Crystal  Space group  Theory  Remark  Result
InAlS3  Cc  DFT-PBEsol  -  unit cell volume (Z = 4) 472.2 Å³; volume per atom 23.61 Å³
Ni2AgIn4  R-3m  DFT-r2SCAN  -  unit cell volume (hexagonal axes) 418.0 Å³; number of formula units Z 3; volume per atom 19.91 Å³
TaMnSe5  P2_1/m  rVV10  not the ground state  unit cell volume (14 atoms) 315.0 Å³; volume per atom 22.50 Å³
Mg15NiSi16As32  P2  DFT-r2SCAN  -  cell volume 1485 Å³; number of formula units Z 1